Calculated properties

We ran r2SCAN+rVV10 on AgBa<sub>2</sub>Te<sub>3</sub>Tl (#64) and found that its unit-cell volume is 2092 Å³ and its number of formula units Z is 8.
We ran PBEsol on O<sub>2</sub>Ra (#12) and found that its conventional cell volume is 104.7 Å³, its number of formula units Z is 2 and its volume per atom is 17.45 Å³.
We ran LDA on MnP-type palladium monosilicide (#62) and found that its unit-cell volume (Z = 4) is 113.9 Å³.
We ran r2SCAN+D4 on Ge<sub>4</sub>Te<sub>5</sub> (#164) and found that its unit cell volume is 246.4 Å³ and its number of atoms in the cell is 9.
When MgNb2N3 (P63/mcm) is calculated with PBEsol, the volume of the conventional unit cell is 243.6 Å³, the number of atoms in the cell is 24 and the volume per atom is 10.15 Å³.
When BC<sub>2</sub>ScTm (#107) is calculated with r2SCAN, the cell volume V (10 atoms) is 128.3 Å³.
When CoFeP (#38) is calculated with MACE-MPA-0 (machine-learned potential), the volume of the unit cell (18 atoms) is 194.7 Å³.
When La5IrGa2 (Pbam) is calculated with PBEsol, the unit cell volume (Z = 2) is 451.9 Å³.
When Br<sub>4</sub>FeMn (#12) is calculated with r2SCAN+U+rVV10, the unit cell volume (12 atoms) is 314.5 Å³.
We ran PBEsol on F<sub>2</sub>OSeY<sub>2</sub> (#166) and found that its volume of the unit cell (hexagonal axes) is 548.6 Å³, its number of formula units Z is 6 and its volume per atom is 15.24 Å³.
When CoCu (#51) is calculated with EAM (force field), the volume of the unit cell is 45.87 Å³ and the number of atoms in the cell is 4.
We ran r2SCAN+rVV10 on CdCs<sub>3</sub>In<sub>8</sub> (#119) and found that its volume of the conventional unit cell is 824.2 Å³ and its number of formula units Z is 2.
We ran PET-OMat-S (machine-learned potential) on Ag<sub>4</sub>GaInZn<sub>2</sub> (#65) and found that its unit cell volume (16 atoms) is 284.0 Å³.
We ran r2SCAN on NaCrHfTe4 (Cm) and found that its cell volume (Z = 2) is 439.5 Å³ and its volume per atom is 31.39 Å³.
When AuRhO2 (R-3m) is calculated with PBEsol, the conventional cell volume (hexagonal axes, 12 atoms) is 149.4 Å³ and the volume per atom is 12.45 Å³.
When zircon-type neodymium chromate(V) is calculated with HSE06, the volume of the unit cell is 342.5 Å³, the number of formula units Z is 4 and the volume per atom is 14.27 Å³.
We ran PBEsol on Ga8S8TeSe3 (Pmm2) and found that its cell volume is 498.1 Å³, its number of formula units Z is 1 and its volume per atom is 24.90 Å³.
We ran PET-OMat-S (machine-learned potential) on VSnS4 (Cmmm) and found that its volume of the conventional unit cell (12 atoms) is 252.2 Å³.
We ran r2SCAN+D4+SOC on KHF2 (R-3m) and found that its volume of the unit cell (hexagonal axes) is 202.6 Å³ and its number of atoms in the cell is 12.
We ran r2SCAN on Pd2OCl2 (I41/amd) and found that its unit cell volume is 400.6 Å³ and its number of atoms in the cell is 20.
When PbTe<sub>3</sub> (#129) is calculated with PBEsol, the unit cell volume (8 atoms) is 257.2 Å³ and the volume per atom is 32.16 Å³.
We ran r2SCAN on AuCdCsTe<sub>2</sub> (#67) and found that its volume of the unit cell (20 atoms) is 747.7 Å³.
We ran MACE-MPA-0 (machine-learned potential) on CuMg<sub>2</sub>MnPt<sub>2</sub>Ti<sub>2</sub> (#115) and found that its unit cell volume (8 atoms) is 122.2 Å³.
When Al<sub>3</sub>FeMg<sub>2</sub>O<sub>8</sub> (#44) is calculated with r2SCAN+U, the unit cell volume (28 atoms) is 268.5 Å³ and the volume per atom is 9.590 Å³.
When Al<sub>2</sub>GaP<sub>2</sub>Sb (#119) is calculated with PET-OMat-S (machine-learned potential), the cell volume V (12 atoms) is 284.8 Å³.
When AgC<sub>3</sub>Cu<sub>2</sub>N<sub>3</sub>S<sub>3</sub> (#8) is calculated with PBEsol, the conventional cell volume (24 atoms) is 434.3 Å³.
When PdSiTe (Pca21) is calculated with SevenNet-l3i5 (machine-learned potential), the unit cell volume (Z = 4) is 246.7 Å³ and the volume per atom is 20.56 Å³.
We ran PBEsol on F<sub>6</sub>InMo (#74) and found that its cell volume is 671.4 Å³ and its number of formula units Z is 4.
We ran LDA on CaZrO3 (I4/mcm) and found that its volume of the unit cell (Z = 4) is 253.9 Å³.
When InBBi2 (R3m) is calculated with PBE, the cell volume V (hexagonal axes, Z = 3) is 340.1 Å³.
When Au<sub>3</sub>PbSn<sub>2</sub> (#155) is calculated with LDA, the volume of the unit cell (hexagonal axes, Z = 6) is 819.2 Å³ and the volume per atom is 22.76 Å³.
We ran r2SCAN+rVV10 on GaAl2Si4As3 (R3m) and found that its volume of the unit cell (hexagonal axes, Z = 3) is 648.0 Å³.